When In₂GaAl₃P₆ (space group P-4m2) is calculated with GGA-PBEsol (remark: doubtful), the electron effective mass m* is 0.36 m_e.
When C22H18N4O2S2 (space group P-1) is calculated with r2SCAN+rVV10, the electron effective mass m* is 2.50 m_e.